DFT results

1. GaCu₂SrF₈ (P-1, #2): DFT-HSE06 computed band gap 0.00 eV
2. Pt₄MgBa₂Ge₃ (P-4m2, #115): DFT-r2SCAN N(EF) including spin-orbit coupling 0.55 per eV per atom
3. Pd₅CoSi₂ (P-4, #81): DFT-r2SCAN formation energy per atom -0.48 eV atom⁻¹
4. Mo₂K₃Br₉ (P6₃/m, #176): r2SCAN+U+rVV10 shifted to the HSE06 gap zero-frequency electronic refractive index 1.94, ion-clamped dielectric constant 3.75, n at 589 nm 2.01, long-wavelength Δn 0.017, optical birefringence at 589 nm 0.021, νd 17
5. CeNa₂RbF₆ (R3, #146): r2SCAN+U shifted to the HSE06 gap zero-frequency electronic refractive index 1.42, ion-clamped dielectric constant 2.02, n at 589 nm 1.43, long-wavelength Δn 0.005, optical birefringence at 589 nm 0.005, νd 89
6. VCaF₄ (I4₁md, #109), substitutional Cl impurity at the F site (next to 1 Ca and 2 V), 1 in 16: PBEsol+DMFT largest screened d-shell local moment in the paramagnetic phase 2.977 μ_B, largest instantaneous d-electron local moment 3.009 μ_B
7. Ti₄Hf₂CN₅ (P3m1, #156): DFT-PBEsol room-temperature resistivity 21.6 uOhm cm
8. ZnCuNb (P-6m2, #187), on the lattice of NbIrZn: DFT-r2SCAN room-temperature resistivity 53.7 uOhm cm
9. Sn₃BaTe₄ (Cmmm, #65): r2SCAN+rVV10 (remark: has imaginary modes; without LO-TO splitting) highest-frequency Γ mode without LO–TO splitting 123 cm⁻¹
10. TaNa₃Se₄ (I-42m, #121): DFT-HSE06 computed band gap 3.12 eV
11. FeSc₂Si₂ (C2/m, #12): DFT-r2SCAN formation energy per atom -0.72 eV atom⁻¹
12. In3YSb2S6 (Cm): DFT-r2SCAN formation energy per atom -0.75 eV atom⁻¹
13. Au₅Sb (C2/m, #12): DFT-r2SCAN reflectivity at 450 nm 62 %, reflectivity at 550 nm 69 %, reflectivity at 633 nm 71 %, reflectivity at 650 nm 71 %
14. AgCuSbO4 (Imma): r2SCAN + spin-orbit coupling Ag orbital magnetic moment (spin quantization axis along b) 0.006 μ_B, Cu orbital magnetic moment (spin quantization axis along b) 0.025 μ_B, orbital magnetic moment of silver with spins along the a axis 0.006 μ_B, orbital magnetic moment of copper with spins along the a axis 0.036 μ_B
15. BiCa₂Ba₂SbS (I4mm, #107): DFT-HSE06 ion-clamped dielectric constant 8.58, optical refractive index 2.93, Δn 0.183, reflectivity below the band gap 0.241, αe 42.4 Å³ per formula unit
16. In₂S₃ (I4₁md, #109): r2SCAN+rVV10 mean Bader atomic volume of indium 19.0 Å^3, mean Bader atomic volume of sulfur 35.0 Å^3
17. AsPO₄ (Cmcm, #63): DFT-PBEsol one-third of the trace of the high-frequency dielectric tensor 3.745, directionally averaged long-wavelength refractive index 1.935
18. aluminogermanate sodalite Al₃Na₄Ge₃O₁₂Br: DFT-r2SCAN first-neighbor distance r(Ge–O) 1.74 Å, first-neighbor distance r(Al–O) 1.75 Å, first-neighbor distance r(Na–O) 2.31 Å, first-neighbor distance r(Na–Br) 2.85 Å
19. Sn₂Hf₆As (P-62m, #189), Sn-119 Mossbauer data: DFT-r2SCAN tin isomer shift referenced to SnO₂ or CaSnO₃ 1.60 mm/s, ΔEQ(Sn) -0.67 mm/s, zz component of the Sn electric-field-gradient tensor in its principal axis system 8.10 ×10²¹ V/m², (Vxx − Vyy)/Vzz at the Sn site 0.00
20. AlGa₃P₃As (Pmm2, #25): DFT-HSE06 formation energy per atom -0.54 eV atom⁻¹
21. AuSb₂P (Pmm2, #25): DFT-r2SCAN N(EF) including spin-orbit coupling 0.28 per eV per atom
22. Ir₂AlGaTe₈ (P2/m, #10): r2SCAN+rVV10 magnetic moment 0.00 μB per atom
23. Mn₂CaF₁₀ (C2, #5): r2SCAN+U first-neighbor distance r(Mn–F) 1.73 Å, first-neighbor distance r(Ca–F) 2.23 Å
24. PtP₂O₆ (Pmna, #53), substitutional C impurity at the O site, site 4g at 0.25 0.35 0.25, in the growth that favours it most: r2SCAN with HSE06 band edges (remark: further charges may be stable) energy of formation for net charge 0 with the electron chemical potential at the VBM 6.33 eV, energy of formation for net charge -1 with the electron chemical potential at the VBM 8.32 eV, energy of formation for net charge -2 with the electron chemical potential at the VBM 11.91 eV
25. Zn₅RhZr₆ (Immm, #71): DFT-r2SCAN CIE 1976 lightness 79, CIE a* -1, colour coordinate b* 4, C*ab 4
26. Ni₂SeS (Cmm2, #35): DFT-r2SCAN rms displacement u_rms of Ni along [100] at T = 298 K 0.105 Å, rms vibrational amplitude of Ni in the b direction at 298 K 0.112 Å, rms thermal displacement of Ni atoms parallel to c at 298 K 0.110 Å, rms displacement u_rms of Se along [100] at T = 298 K 0.101 Å, rms vibrational amplitude of Se in the b direction at 298 K 0.112 Å, rms thermal displacement of Se atoms parallel to c at 298 K 0.110 Å
27. In₄Mg₂Sr₃ (C2/m, #12): DFT-r2SCAN imaginary dielectric function ε2 (interband only) at 0.5 eV 44, imaginary dielectric function ε2 (interband only) at 0.75 eV 32, imaginary dielectric function ε2 (interband only) at 1 eV 32, imaginary dielectric function ε2 (interband only) at 1.25 eV 27, imaginary dielectric function ε2 (interband only) at 1.5 eV 21, imaginary dielectric function ε2 (interband only) at 2 eV 18
28. Hg₂CuPt₂ (I4/mmm, #139): DFT-r2SCAN mass density 16.69 g/cm³, cohesive energy of the solid 3.25 eV atom⁻¹, Fermi-level density of states 0.344 per eV per atom
29. CaAsP2 (P-1), temperature: 300: DFT-r2SCAN relative weight of four-phonon processes in the scattering of heat-conducting phonons at 300 K (r2SCAN Boltzmann transport) 7.7 %, Λ at κ_cum/κL = 0.5 (r2SCAN phonon BTE, 300 K) 21.6 nm, r2SCAN gain in phonon thermal conductivity at 300 K with all elements monoisotopic 0.4 %
30. C₃H₁₆F₇N (P6₃, #173): r2SCAN+rVV10 C 2p orbital occupancy per atom 3.2, occupied C 2p band center relative to the valence band maximum -1.77 eV, H 1s orbital occupancy per atom 0.6, occupied H 1s band center relative to the valence band maximum -3.54 eV, N 2p orbital occupancy per atom 3.8, occupied N 2p band center relative to the valence band maximum -5.07 eV
31. Zn₄IrNi₁₅ (P4/mmm, #123): DFT-r2SCAN first-neighbor distance r(Ni–Zn) 2.48 Å, shortest Ni–Ni distance 2.49 Å, first-neighbor distance r(Ni–Ir) 2.52 Å
32. BeAg₂SiTe₄(001) (I-42m, #121): DFT-r2SCAN surface ionization energy 4.44 eV